| crystal | symmetry | system | functional | remark | result |
|---|---|---|---|---|---|
| orthorhombic CaYPt$_{2}$In$_{4}$ | Amm2 | - | DFT (r2SCAN) | - | computed band gap with spin-orbit coupling 0.00 eV |
| monoclinic Y$_{9}$Pt$_{13}$ | C2/m | - | DFT (r2SCAN) | - | volume 20.3 Å³ per atom |
| Al$_{0.58}$Hf$_{0.37}$Ti$_{0.05}$O$_{x}$ glass | - | - | r2SCAN+rVV10 | a learned potential made the glass | density 5.939 g/cm³; Young's modulus 148.419 GPa; mean coordination of the cations 5.286; mean bond length 1.946 Å; formation energy -3.415 eV/atom |
| rhombohedral Co(NH$_{3}$)$_{3}$(CN)$_{3}$ | R$\bar{3}$ | - | hybrid DFT (HSE06) | - | computed least direct gap 5.96 eV; computed band gap with spin-orbit coupling 5.89 eV |
| BaCdPF | P4/nmm | - | SevenNet-0 (machine-learned potential) | - | energy of formation -1.82 eV per atom |
| Ba2Ag3SnBi4 | P-4m2 | - | r2SCAN+rVV10 | - | plasma frequency 3.84 eV; rms Fermi velocity 8.95 ×10⁵ m/s; resistivity times mean free path 32.9 ×10⁻¹⁶ Ω m²; lowest plasma frequency 0.86 eV; highest plasma frequency 4.67 eV; resistivity times mean free path along best axis 22.8 ×10⁻¹⁶ Ω m² |
| BaSrMgCl6 | P-31c | - | r2SCAN+rVV10 | - | energy of formation -2.65 eV per atom |
| monoclinic SrCa$_{3}$Co | P2$_{1}$/m | - | DFT (r2SCAN) | - | states at the Fermi level per eV per atom of its element (Sr 4d) 0.83; states at the Fermi level per eV per atom of its element (Ca 3d) 0.43; states at the Fermi level per eV per atom of its element (Co 3d) 0.58 |
| tetragonal Cs$_{4}$InSbCl$_{12}$ | P4/mmm | - | r2SCAN+rVV10 | - | quadrupole coupling size (In) 23.2 MHz; highest NQR line (In) 3.87 MHz; field gradient Vzz (Sb) -1.09 ×10²¹ V/m²; field gradient's asymmetry (Sb) 0.00; quadrupole coupling size (Sb) 14.4 MHz; highest NQR line (Sb) 4.31 MHz |
| monoclinic CaBeSi$_{2}$O$_{6}$ | C2/c | - | DFT (r2SCAN) | - | electron density of states mass 0.53 m_e; effective density of conduction states at 300 K 9.6e+18 per cm³; distance to the next conduction band 1.64 eV; hole mass 3.5 m_e; hole density of states mass 5.5 m_e; effective density of valence states at 300 K 3.3e+20 per cm³ |
| tetragonal TiCoAl$_{5}$ | P4/mmm | - | mBEEF | - | energy of formation -0.45 eV per atom |
| hexagonal Zr$_{12}$ScAl$_{5}$N$_{6}$ | P$\bar{6}$2m | - | DFT (r2SCAN) | - | density of states within about 0.4 eV of the Fermi level 0.477 states/eV per atom |
| Fr3CeF7 | Cm | - | r2SCAN+U | - | mean Bader charge (Fr) 0.94 e; mean Bader charge (Ce) 2.66 e; mean Bader charge (F) -0.78 e |
| Pd5Cu4Ag | P4/mmm | - | DFT (r2SCAN) | metallic, and in good metals electrons carry most of the heat | bulk over shear modulus 3.49; longitudinal sound speed 4.58 km/s; transverse sound speed 2.08 km/s; mean sound speed 2.35 km/s; Debye temperature 292 K; minimum lattice thermal conductivity 0.85 W/(m K) |
| BaZn2Si | R-3m | on the lattice of BaCu2Si | DFT (PBEsol) | - | density of states within about 0.2 eV of the Fermi level 0.538 states/eV per atom; mean Fermi velocity 5.091 10⁵ m/s; Drude plasma energy (mean over directions) 4.834 eV; Drude plasma energy (in the basal plane) 5.033 eV; Drude plasma energy (along c) 4.408 eV; resistivity times mean free path, ρλ (mean over directions) 13.17 10⁻¹⁶ Ω m² |
| triclinic MgCo$_{5}$(P$_{2}$O$_{7}$)$_{4}$ | P$\bar{1}$ | - | r2SCAN+U | - | mean Bader charge (Mg) 1.79 e; mean Bader charge (Co) 1.77 e; mean Bader charge (P) 3.88 e; mean Bader charge (O) -1.49 e |
| Mo3Mn | P4/mmm | (201) surface | DFT (r2SCAN) | - | work function 4.01 eV |
| rhombohedral Ba$_{3}$Er$_{4}$O$_{9}$ | R32 | - | GW (G0W0@r2SCAN) | 4f levels left out | computed least direct gap 5.24 eV; quasiparticle weight at valence top 0.77; quasiparticle weight at conduction bottom 0.84 |
| cubic TiAuNiGa | F$\bar{4}$3m | using the TiPdNiGa cell parameters | DFT (r2SCAN) | - | net moment 0.00 μB per atom |
| Li4Zn(NH2)6 | C2221 | - | hybrid DFT (HSE06) | - | electronic permittivity 2.61; refractive index 1.62; birefringence 0.057; reflectance below the gap 0.055; electronic polarisability 15.6 Å³ per formula unit |
| monoclinic CsRbCoCl$_{4}$ | P2$_{1}$/m | - | r2SCAN+U+rVV10 | - | largest spin moment within a sphere 2.56 μB |
| monoclinic NaBS$_{2}$O$_{8}$ | P2/c | H interstitial ($\mathrm{H_{i}}$) | hybrid DFT (HSE06) | - | transition level above valence band (+1/-1) 4.85 eV; transition level below conduction band (+1/-1) 3.39 eV |
| Ba4Ti3O10 | Fmm2 | Al on Ti's site, site 8c at 0 0.14 0.49 | r2SCAN with HSE06 band edges | - | zero phonon line (electron capture at charge 0) 2.97 eV; relaxation energy (electron capture at charge 0) 1.12 eV; mean phonon energy (electron capture at charge 0) 54 meV; lower bound on the Huang Rhys factor (electron capture at charge 0) 20.7; classical barrier to nonradiative capture (electron capture at charge 0) 0.77 eV; emission peak if radiative (electron capture at charge 0) 1.85 eV |
| TiTa2C3 | P-3m1 | - | DFT (r2SCAN) | - | density 11.42 g/cm³; energy above competing phases 22 meV/atom; cohesive energy 8.07 eV/atom; states at Fermi level 0.29 per eV per atom |